DFT results

Crystal & Symmetry & Theory & ρ [g/cm3] & Energy relative to competing phases [meV per atom] & E_coh per atom [eV atom⁻¹] \\
\hline
K₃Sc₃PoSe₅ & P6̄2m & r²SCAN & 4.33 & 18 & 4.21 \\